formula & symmetry & theory & molar heat capacity at constant volume at 50 K [J/(mol K)] & molar heat capacity at constant volume at 100 K [J/(mol K)] & molar heat capacity at constant volume at 200 K [J/(mol K)] & molar heat capacity at constant volume at 298 K [J/(mol K)] & molar heat capacity at constant volume at 600 K [J/(mol K)] & molar heat capacity at constant volume at 1000 K [J/(mol K)] \\
\hline
orthorhombic Sm2ZrS5 & No. 62 & r2SCAN & 43.2 & 107.2 & 164.8 & 182.4 & 195.2 & 197.6 \\